Calculated properties

[r²SCAN+rVV10] silver palladium iodide (Ag2PdI4) [Cmce]: unit-cell volume (Z = 4) = 859.6 Å³
[r²SCAN+SOC] strontium rhodium silicide (SrRhSi6) [P4/mmm]: unit-cell volume = 137.8 Å³, number of formula units Z = 1, volume per atom = 17.23 Å³
[r2SCAN] Zr3CN2 [P2_1/m]: unit-cell volume = 149.1 Å³, number of atoms in the cell = 12
[r2SCAN] CaSi2B2O8 [Pnma]: unit-cell volume (52 atoms) = 545.5 Å³
[r2SCAN] mercury zirconium nitride (Hg4Zr11N10) [R-3m]: unit-cell volume (hexagonal axes) = 1059 Å³, number of atoms in the cell = 75, volume per atom = 14.12 Å³
[r2SCAN] intermetallic Zr5Cd [P-62m]: unit-cell volume = 137.0 Å³, number of atoms in the cell = 6
[r2SCAN] Pb4As2ClBr [P2/m]: unit-cell volume = 241.6 Å³, number of formula units Z = 1, volume per atom = 30.20 Å³
[PET-OMat-S (machine-learned potential)] potassium gallium hydride (K2GaH5) [P4/mmm]: unit-cell volume = 126.7 Å³, number of formula units Z = 1
[r2SCAN] manganese ruthenium oxide (MnRuO4) [Cmmm]: unit-cell volume (Z = 2) = 118.9 Å³, volume per atom = 9.910 Å³
[PBEsol0] spinel nickel germanate: unit-cell volume (Z = 8) = 541.0 Å³
[r²SCAN+U] platinum titanium oxide (PtTiO3) [P-1]: unit-cell volume (10 atoms) = 120.7 Å³
[PET-OMat-S+D3(BJ) (machine-learned potential)] Mg4Zn3O7 [R3m]: unit-cell volume (hexagonal axes) = 403.6 Å³, number of formula units Z = 3
[r2SCAN] cesium iridium arsenide (CsIr2As2) [I4/mmm]: unit-cell volume (Z = 2) = 241.0 Å³, volume per atom = 24.10 Å³
[PBEsol] cadmium zinc oxide (Cd2Zn3O5) [Cm]: unit-cell volume = 265.6 Å³, number of formula units Z = 2
[r2SCAN] intermetallic Mn2Co2Al [I4/mmm]: unit-cell volume = 122.6 Å³, number of atoms in the cell = 10
[r2SCAN] Gd3BiO3 [C2/m]: unit-cell volume (Z = 4) = 549.6 Å³
[r²SCAN+rVV10] cesium silver copper iodide (Cs2AgCuI4) [P-4m2]: unit-cell volume (Z = 1) = 303.5 Å³, volume per atom = 37.94 Å³
[CHGNet 0.3.0 (machine-learned potential)] manganese thiochromite (MnCr2S4) [C2/m]: unit-cell volume = 246.7 Å³, number of formula units Z = 2
[PBEsol] Sr2RuGeO6 [I4/m]: unit-cell volume (20 atoms) = 231.3 Å³, volume per atom = 11.56 Å³
[r2SCAN] intermetallic Sc2Pt3Al9 [C2/c]: unit-cell volume (Z = 4) = 903.8 Å³, volume per atom = 16.14 Å³
[r²SCAN+rVV10] scandium rhodium sulfide (Sc3RhS6) [F222]: unit-cell volume (Z = 8) = 1603 Å³, volume per atom = 20.04 Å³
[LDA] L12 Ag3Au [Pm-3m]: unit-cell volume = 65.30 Å³, number of formula units Z = 1, volume per atom = 16.32 Å³
[PET-MAD-S 1.6 (machine-learned potential)] Ge2STe [Pmmn]: unit-cell volume = 197.6 Å³, number of formula units Z = 2
[HSE06] SrZn5 [F-43m]: unit-cell volume (Z = 4) = 474.1 Å³, volume per atom = 19.75 Å³